Simulation summary

r²SCAN predicts that LaAg2Au2In [Imm2] has a cell volume V (Z = 2) of 254.0 Å³.
GGA-PBEsol predicts that GaSb2P2As [P3m1] has a unit-cell volume of 164.2 Å³, a number of atoms in the cell of 6 and a volume per atom of 27.37 Å³.
GGA-PBEsol predicts that La3GaO [C2/m] has a unit-cell volume of 548.9 Å³, a number of atoms in the cell of 20 and a volume per atom of 27.45 Å³.
GGA-PBEsol gives D019 Ti3In [P63/mmc] a volume of the conventional unit cell of 139.4 Å³, a number of atoms in the cell of 8 and a volume per atom of 17.42 Å³.
r²SCAN predicts that AuSbS [P213] has a unit cell volume of 276.2 Å³ and a number of formula units Z of 4.
MACE-MPA-0 (machine-learned potential) gives Ba2MoCuN [P4/mmm] a cell volume of 133.4 Å³ and a number of atoms in the cell of 5.
PBE+D3(BJ) gives Hf2S2TeSe [Pm] a conventional cell volume of 148.0 Å³, a number of formula units Z of 1 and a volume per atom of 24.67 Å³.
LDA predicts that Hg3Mg5S7Se [P3m1] has a conventional cell volume (16 atoms) of 379.1 Å³.
GGA-PBE gives Sn4S5Te2Se [Cm] a cell volume V of 661.4 Å³ and a number of atoms in the cell of 24.
r²SCAN gives LaRuAsN [P4/nmm] a cell volume V (Z = 2) of 138.4 Å³ and a volume per atom of 17.30 Å³.
SevenNet-l3i5 (machine-learned potential) gives CaInMnF6 [P312] (remark: doubtful: it relaxed to a cell whose proportions differ from the given one's by over 8%) a unit-cell volume of 143.0 Å³, a number of formula units Z of 1 and a volume per atom of 15.89 Å³.
r²SCAN predicts that CsNaHfO3 [Cmcm] has a cell volume of 416.6 Å³ and a number of atoms in the cell of 24.
PET-OMat-S (machine-learned potential) gives Cu2Ni [I4/mmm] a unit cell volume (Z = 2) of 68.20 Å³.
r²SCAN gives Y3RhAgPdGa3 [P-6] a unit-cell volume (Z = 1) of 178.4 Å³.
r²SCAN predicts that HgBe4TeSe3 [R3m] has a unit cell volume (hexagonal axes, Z = 3) of 546.5 Å³.
r²SCAN gives SrZn(CO3)2 [R-3] a volume of the unit cell (hexagonal axes, Z = 3) of 346.8 Å³.
EAM (force field) gives Ta2Pd [I4/mcm] a conventional cell volume (12 atoms) of 215.7 Å³.
GGA-PBEsol gives RuCo3 [R-3m] a volume of the unit cell (hexagonal axes, 12 atoms) of 135.2 Å³.
r²SCAN predicts that ScZnH [P4/mmm] has a unit-cell volume (Z = 1) of 37.62 Å³.
MACE-MPA-0 (machine-learned potential) gives Nb3TaMo4 [P4/mmm] a cell volume V of 135.3 Å³ and a number of atoms in the cell of 8.
GGA-PBEsol gives Nb4Si [R-3] a cell volume V (hexagonal axes, Z = 24) of 1980 Å³.
r²SCAN gives Ta3Nb2Mo [P21/m] a unit-cell volume (Z = 2) of 210.8 Å³ and a volume per atom of 17.57 Å³.
AM05 predicts that CdCu4 [I4/m] has a cell volume V (Z = 2) of 129.7 Å³.
HISS gives Ta3NbS8 [Immm] a unit cell volume of 477.9 Å³ and a number of formula units Z of 2.